Simulation summary

DFT (r2SCAN) predicts that Cu5Mg7Ca (space group Imm2) has an interband ε2 (0.5 eV) of 134, an interband ε2 (0.75 eV) of 64, an interband ε2 (1 eV) of 45, an interband ε2 (1.25 eV) of 22, an interband ε2 (1.5 eV) of 12 and an interband ε2 (2 eV) of 7.4.
r²SCAN + SOC predicts that Sr2LiNH2 (space group Pnma) (remark: The holes are so heavy that they may hop rather than move in bands, which the calculation assumes) has a undoped conductivity over relaxation time (900 K) of 0.00035 ×10¹⁸ per Ω m s.